We ran r2SCAN with spin–orbit coupling on conduction electrons in natisite-type Na2TiGeO5 and found that its (S²σ/τ)_max at room temperature is 13 ×10¹⁰ W/(m K² s), its (S²σ/τ)_max at T = 600 K is 15 ×10¹⁰ W/(m K² s) and its (S²σ/τ)_max at T = 900 K is 13 ×10¹⁰ W/(m K² s).

When positive charge carriers (holes) in SrPt3Al2 (space group P6/mmm) is calculated with HSE06 with spin–orbit coupling, the (S²σ/τ)_max at room temperature is 1.1 ×10¹⁰ W/(m K² s), the (S²σ/τ)_max at T = 600 K is 0.94 ×10¹⁰ W/(m K² s) and the (S²σ/τ)_max at T = 900 K is 0.031 ×10¹⁰ W/(m K² s).